DFT results

Calculations on PdAu6Zn2 (C2/m, No. 12) with r2SCAN meta-GGA yield an unscreened free-electron (Drude) plasma energy of 7.26 eV, a smallest principal Drude plasma energy ħω_p of 5.80 eV, a Q_LSP (−ε′/ε″) at 633 nm of 0.80, a solar absorptance of an opaque sample of 25 %, a visible transmittance T_vis at a film thickness of 10 nm of 30 % and a width of the hyperbolic region of 0.00 eV.
Calculations on Y2Pt2Sn (Cmmm) with r2SCAN meta-GGA yield an unscreened free-electron (Drude) plasma energy of 4.73 eV, a smallest principal Drude plasma energy ħω_p of 3.69 eV, a lowest plasmon energy ħω_pl of 13.48 eV, a solar absorptance of an opaque sample of 45 %, a visible transmittance T_vis at a film thickness of 10 nm of 25 % and a width of the hyperbolic region of 0.00 eV.
With r2SCAN meta-GGA, we obtain for La2Rh4PtB4 (Fmmm, No. 69) an unscreened free-electron (Drude) plasma energy of 2.90 eV, a smallest principal Drude plasma energy ħω_p of 2.36 eV, a lowest plasmon energy ħω_pl of 12.93 eV, a solar absorptance of an opaque sample of 48 %, a visible transmittance T_vis at a film thickness of 10 nm of 28 % and a width of the hyperbolic region of 0.00 eV.
With r2SCAN meta-GGA, we obtain for BaPd5Ga3 (Cmcm) an unscreened free-electron (Drude) plasma energy of 3.63 eV, a smallest principal Drude plasma energy ħω_p of 3.09 eV, a Q_LSP (−ε′/ε″) at 633 nm of 0.40, a solar absorptance of an opaque sample of 37 %, a visible transmittance T_vis at a film thickness of 10 nm of 29 % and a width of the hyperbolic region of 0.00 eV.
With r2SCAN meta-GGA, we obtain for CaCuSi (I4_1md, No. 109) an unscreened free-electron (Drude) plasma energy of 4.68 eV, a smallest principal Drude plasma energy ħω_p of 4.48 eV, a lowest plasmon energy ħω_pl of 3.47 eV, a transparency bandwidth above the plasmon resonance of 0.00 eV, a Q_LSP (−ε′/ε″) at 633 nm of 0.49 and a solar absorptance of an opaque sample of 43 %.
With r2SCAN meta-GGA, we obtain for ErCuSi (P6_3/mmc, No. 194) an unscreened free-electron (Drude) plasma energy of 3.03 eV, a smallest principal Drude plasma energy ħω_p of 2.26 eV, a lowest plasmon energy ħω_pl of 15.52 eV, a Q_LSP (−ε′/ε″) at 633 nm of 0.55, a solar absorptance of an opaque sample of 44 % and a visible transmittance T_vis at a film thickness of 10 nm of 39 %.
Calculations on IrIn (C2/m, No. 12) with r2SCAN meta-GGA yield an unscreened free-electron (Drude) plasma energy of 3.77 eV, a smallest principal Drude plasma energy ħω_p of 2.27 eV, a lowest plasmon energy ħω_pl of 12.87 eV, a Q_LSP (−ε′/ε″) at 633 nm of 0.09, a solar absorptance of an opaque sample of 43 % and a visible transmittance T_vis at a film thickness of 10 nm of 27 %.
With r2SCAN meta-GGA, we obtain for Hf2ZrB6 (P6/mmm, No. 191) an unscreened free-electron (Drude) plasma energy of 4.67 eV, a smallest principal Drude plasma energy ħω_p of 4.50 eV, a lowest plasmon energy ħω_pl of 21.75 eV, a solar absorptance of an opaque sample of 45 %, a visible transmittance T_vis at a film thickness of 10 nm of 22 % and a width of the hyperbolic region of 0.00 eV.
With r2SCAN meta-GGA, we obtain for TaNb4W4 (I4/mmm) an unscreened free-electron (Drude) plasma energy of 6.34 eV, a smallest principal Drude plasma energy ħω_p of 5.75 eV, a lowest plasmon energy ħω_pl of 14.52 eV, a Q_LSP (−ε′/ε″) at 633 nm of 0.07, a solar absorptance of an opaque sample of 34 % and a visible transmittance T_vis at a film thickness of 10 nm of 19 %.
Calculations on Er3Ir3Ga8 (Immm, No. 71) with r2SCAN meta-GGA yield an unscreened free-electron (Drude) plasma energy of 3.02 eV, a smallest principal Drude plasma energy ħω_p of 2.26 eV, a lowest plasmon energy ħω_pl of 14.92 eV, a solar absorptance of an opaque sample of 46 %, a visible transmittance T_vis at a film thickness of 10 nm of 23 % and a width of the hyperbolic region of 0.00 eV.
Calculations on TmHg (Pm-3m, No. 221) with r2SCAN meta-GGA yield an unscreened free-electron (Drude) plasma energy of 5.25 eV, a lowest plasmon energy ħω_pl of 7.53 eV, a solar absorptance of an opaque sample of 44 %, a visible transmittance T_vis at a film thickness of 10 nm of 26 % and an average imaginary part of the interband relative permittivity (800–2500 nm) of 14.
Calculations on CaYMg14 (P4/mmm, No. 123) with r2SCAN meta-GGA yield an unscreened free-electron (Drude) plasma energy of 4.45 eV, a smallest principal Drude plasma energy ħω_p of 3.90 eV, a lowest plasmon energy ħω_pl of 10.80 eV, a Q_LSP (−ε′/ε″) at 633 nm of 1.5, a solar absorptance of an opaque sample of 19 % and a visible transmittance T_vis at a film thickness of 10 nm of 26 %.